DFT results

Q: What does hybrid DFT (HSE06) give for Hf migration by the interstitial mechanism in Si3N4 (β-phase, charge +2, unpaired electrons: 2) (remark: this method missed its lab check)?
A: The energy barrier to migration along [0 0 1] is 0.68 eV.

Task: estimate the hybrid DFT (HSE06) result for Sr₂ZnPtO₆ [P2₁/c, #14].
Answer: calculated E_gap 0.52 eV

Task: estimate the r2SCAN+rVV10 result for Cs4USe4 [I-42m].
Answer: magnetization M 0.22 Bohr magnetons per atom

Q: What does DFT (r2SCAN) give for a random substitutional alloy of Sr(O₀.₂₅N₀.₇₅)₂ [I4/mmm, #139]?
A: The volume is 15.2 Å³/atom.

Q: What does r2SCAN+rVV10 give for CaIn₆Bi₂ [C2/m, #12]?
A: The reflectance (λ = 450 nm) is 73 %, the reflectance (λ = 550 nm) is 74 %, the reflectance (λ = 633 nm) is 74 % and the reflectance (λ = 650 nm) is 74 %.

Task: estimate the SevenNet-0 (machine-learned potential) result for AgCuF₆ [R3̄, #148] ((112̄0)-plane biaxial strain: +2.4%, cell clamped out of plane).
Answer: strain energy 3.075 meV/atom and average in-plane stress (σ_xx + σ_yy)/2 (tensile > 0) 1.303 GPa

Task: estimate the DFT (r2SCAN) result for Ca₄Ni₂CuC₅ [C2/m, #12] (remark: metallic, and in good metals electrons carry most of the heat).
Answer: B/G ratio 2.39, longitudinal wave speed c_L 6.03 km/s, shear wave velocity 3.13 km/s, mean sound velocity v_m 3.50 km/s, T_D 415 K and lower limit of lattice thermal conductivity 1.1 W m⁻¹ K⁻¹

Task: estimate the r2SCAN+rVV10 result for LaEu₂SnN [P4/mmm, #123].
Answer: N_2p(E_F) of N in states/(eV·N atom) 0.10

Q: What does DFT (r2SCAN) give for the (011) surface plane of ZnSiAsP [I2₁2₁2₁, #24] (terminated by half a plane of As, with Zn beneath)?
A: The depth of empty surface states below the conduction band minimum is 0.37 eV and the directionally averaged tensile surface stress is 2.6 N/m.

Task: estimate the DFT (r2SCAN) result for Ta₅Cr [C2/m, #12].
Answer: N_5d(E_F) of Ta in states/(eV·Ta atom) 0.90 and N_3d(E_F) of Cr in states/(eV·Cr atom) 1.11

Q: What does DFT (r2SCAN) give for Y2(CO3)3 [I213] (remark: signs depend on the cell's orientation)?
A: The SHG coefficient d14 is 0.78 pm/V.

Task: estimate the DFT (r2SCAN) result for SrMg₂ [Fd3̄m, #227].
Answer: bulk modulus B 27 GPa

Task: estimate the hybrid DFT (HSE06) result for 2H-LaBr2 [P63/mmc].
Answer: calculated E_gap 1.18 eV

Q: What does DFT (r2SCAN) give for Sr2LaNp3N8 [Cm]?
A: The formation energy from the elements is -1.33 eV atom⁻¹.

Q: What does DFT (r2SCAN) give for YMg₁₄Si [Amm2, #38]?
A: The nearest-neighbour Mg–Si distance is 2.95 Å, the Mg–Mg nearest-neighbor distance is 2.98 Å and the nearest-neighbour Y–Si distance is 3.09 Å.

Task: estimate the DFT (r2SCAN) result for Ti₆Fe₅Ir [Cmmm, #65].
Answer: DOS at the Fermi level (SOC included) 0.49 per eV per atom and E_coh (SOC) 5.15 eV atom⁻¹

Q: What does hybrid DFT (HSE06) give for PdNi₃B₂ [Fmm2, #42]?
A: The D(E) averaged from about 0.4 eV below to about 0.4 eV above E_F is 0.365 states/eV per atom.

Q: What does r2SCAN+D3(BJ)-ATM give for HfThCl8 [I-4m2] (remark: without LO-TO splitting)?
A: The highest-frequency Γ mode without LO–TO splitting is 353 cm-1.

Q: What does r2SCAN+D4 give for SrMg2TeO6 [R-3] (at 10 GPa) (remark: without LO-TO splitting)?
A: The highest-frequency Γ mode without LO–TO splitting is 815 cm-1.

Task: estimate the DFT (r2SCAN) result for BiTi4S8 [C2].
Answer: shear modulus G 32.3 GPa, modulus of elasticity 80.5 GPa, transverse contraction ratio 0.25, density 3.90 g/cm^3, bulk modulus (K) 51.0 GPa and universal anisotropic index 0.78

Task: estimate the DFT (r2SCAN) result for MnCo₂Ni₅ [Fmm2, #42].
Answer: C44 71.8 GPa, C55 55.6 GPa and C66 69.0 GPa

Task: estimate the DFT (LDA) result for Zr6RuIn2 [P-62m].
Answer: D(E) averaged from about 0.2 eV below to about 0.2 eV above E_F 1.218 states/eV per atom

Task: estimate the r2SCAN+rVV10 result for Rb2HgSnTe4 [I-42m].
Answer: frequency-pressure slope of the highest phonon mode 2.9 cm-1/GPa, Grüneisen parameter of the highest-frequency mode 0.31, minimum Grüneisen coefficient of vibrational modes with wavenumbers of at least 50 cm-1 0.1 and K 20 GPa

Task: estimate the r2SCAN+rVV10 result for Th₃Sb₂As₂ [I2₁3, #199].
Answer: formation energy from the elements -1.29 eV atom⁻¹